Simulation summary

[DFT-PBEsol] ordered Ga0.5Al0.5Bi (space group P-4m2): unit cell volume = 127.3 Å³, number of atoms in the cell = 4, volume per atom = 31.82 Å³
[r2SCAN+rVV10] Cd3 Hg1 S4 (space group P-43m): volume of the unit cell = 201.2 Å³, number of formula units Z = 1, volume per atom = 25.15 Å³
[DFT-PBEsol] ordered Zr0.5Ti0.5O2 (space group I4_1md): conventional cell volume = 276.1 Å³, number of atoms in the cell = 24
[DFT-PBEsol] Br2 Cl2 Cs2 Mg1 (space group I4/mmm): unit cell volume = 455.4 Å³, number of atoms in the cell = 14
[DFT-PBEsol] HfZrCN (space group R3m): unit cell volume (hexagonal axes) = 289.5 Å³, number of atoms in the cell = 24
[PBE+U] Cr1 Nb1 O6 V1 (space group P4_2nm): volume of the conventional unit cell = 194.0 Å³, number of atoms in the cell = 18
[r2SCAN+U+rVV10] Br12 Cd1 Mn5 (space group C2/m): unit cell volume = 980.6 Å³, number of atoms in the cell = 36
[DFT-PBEsol] Mg1 Pb2 Sn2 Te5 (space group Cm): unit-cell volume = 621.0 Å³, number of atoms in the cell = 20
[PET-OMat-S (machine-learned potential)] Cd1 Li3 (space group Fm-3m): unit cell volume = 292.0 Å³, number of formula units Z = 4, volume per atom = 18.25 Å³
[PET-MAD-S 1.6 (machine-learned potential)] N1 Ta1 (space group P6_3mc): volume of the conventional unit cell (4 atoms) = 51.41 Å³
[DFT (LDA)] K2Au2SnS4 (space group P-1): unit-cell volume (Z = 2) = 446.0 Å³, volume per atom = 24.78 Å³
[r2SCAN+D3(BJ)-ATM] P3 Rb1 (space group I4/mcm): unit cell volume = 521.9 Å³, number of atoms in the cell = 16
[HSEsol] orthorhombic perovskite TbFeO3: cell volume (20 atoms) = 220.0 Å³
[DFT-r2SCAN] Au3 Sb1 Sr4 (space group I4/mmm): unit cell volume (16 atoms) = 466.8 Å³
[MACE-MPA-0+D3(BJ) (machine-learned potential)] ordered ZnS0.5Se0.5 (space group R3m): unit cell volume (hexagonal axes, 24 atoms) = 506.7 Å³
[PET-OMat-S (machine-learned potential)] Co4 Cu5 Ni3 (space group Pmm2): conventional cell volume = 134.6 Å³, number of formula units Z = 1
[rev-vdW-DF2] Mo1 S1 Te3 W1 (space group P2_1/m): unit cell volume = 285.1 Å³, number of atoms in the cell = 12, volume per atom = 23.75 Å³
[rigid-ion Morse (force field)] ordered Mg0.5Zn0.5O (space group P-6m2): unit cell volume = 44.06 Å³, number of atoms in the cell = 4
[PET-OMat-S (machine-learned potential)] Cd1 Cr1 Se2 (space group R3m): volume of the conventional unit cell (hexagonal axes) = 324.2 Å³, number of formula units Z = 3
[PET-OMat-S (machine-learned potential)] Cs3 Li3 P2 (space group R-3m): cell volume V (hexagonal axes) = 785.3 Å³, number of formula units Z = 3
[DFT-HSE06] Co1 Nb5 (space group P4/mmm): cell volume (6 atoms) = 99.00 Å³
[DFT-PBE] Ba1 Ca1 F4 (space group R-3m): unit-cell volume (hexagonal axes) = 624.5 Å³, number of formula units Z = 6
[DFT-r2SCAN] K2BeO2 (space group P21/c): unit cell volume (Z = 4) = 317.8 Å³
[DFT-r2SCAN] TiTaNbC3 (space group Pm): unit cell volume (Z = 2) = 130.6 Å³
[SevenNet-l3i5 (machine-learned potential)] GeSn2N4 (space group I-42d): unit-cell volume = 364.4 Å³, number of formula units Z = 4
[r2SCAN+U] Cl2 Co2 F5 K3 (space group Imm2): volume of the conventional unit cell = 404.2 Å³, number of atoms in the cell = 24, volume per atom = 16.84 Å³
[DFT (LDA)] Br1 Cl3 Cs1 O1 V1 (space group P1): unit cell volume (Z = 1) = 173.9 Å³, volume per atom = 24.84 Å³
[DFT-r2SCAN] As1 N1 Ti2 (space group P6_3/mmc): unit cell volume = 102.6 Å³, number of formula units Z = 2
[PET-OMat-S (machine-learned potential)] MoWAl10 (space group P312): unit cell volume = 184.6 Å³, number of formula units Z = 1
[DFT-r2SCAN] C1 Dy1 Fe2 Si1 (space group Cmcm): unit cell volume = 270.0 Å³, number of formula units Z = 4
[DFT-r2SCAN] Ge5 Nb3 (space group Immm): volume of the conventional unit cell (Z = 2) = 267.5 Å³
[DFT-PBEsol] HfSnGe2O8 (space group I-4): unit cell volume (24 atoms) = 248.3 Å³